Simulation summary

## Al$_2$Si$_2$O$_7$ (C2/c)
a learned potential, quasi-harmonic to first order, at constant pressure, on a structure that the potential relaxed and DFT didn't results
heat capacity at constant pressure at 300 K by a learned potential: 165 J/(mol K)

## WMgN$_2$ (R3m)
a learned potential, quasi-harmonic to first order, at constant pressure, without any electrons' part, on a structure that the potential relaxed and DFT didn't results
heat capacity at constant pressure at 300 K by a learned potential: 68.8 J/(mol K)

## Be3SiO5 (P21)
a learned potential, quasi-harmonic to first order, at constant pressure, without any electrons' part, on a structure that the potential relaxed and DFT didn't results
heat capacity at constant pressure at 300 K by a learned potential: 120.6 J/(mol K)

## TiAl3-type Ni$_3$Ta
a learned potential, quasi-harmonic to first order, at constant pressure, without any electrons' part, on a structure that the potential relaxed and DFT didn't results
heat capacity at constant pressure at 300 K by a learned potential: 94.4 J/(mol K)

## Mo2RuAl4B2 (Pmmn)
a learned potential, quasi-harmonic to first order, at constant pressure, without any electrons' part, on a structure that the potential relaxed and DFT didn't results
heat capacity at constant pressure at 300 K by a learned potential: 181.8 J/(mol K)

## SnMgO$_3$ (R3c)
a learned potential, quasi-harmonic to first order, at constant pressure, without any electrons' part, on a structure that the potential relaxed and DFT didn't results
heat capacity at constant pressure at 300 K by a learned potential: 92.5 J/(mol K)

## WTaB$_2$ (Amm2)
a learned potential, quasi-harmonic to first order, at constant pressure, without any electrons' part, on a structure that the potential relaxed and DFT didn't results
heat capacity at constant pressure at 300 K by a learned potential: 75.6 J/(mol K)

## ordered CdSn$_{0.5}$Si$_{0.5}$P$_2$ (I$\bar{4}$)
a learned potential, quasi-harmonic to first order, at constant pressure, on a structure that the potential relaxed and DFT didn't results
heat capacity at constant pressure at 300 K by a learned potential: 87.6 J/(mol K)

## CoReZr (Imma)
a learned potential, quasi-harmonic to first order, at constant pressure, without any electrons' part, on a structure that the potential relaxed and DFT didn't results
heat capacity at constant pressure at 300 K by a learned potential: 71.7 J/(mol K)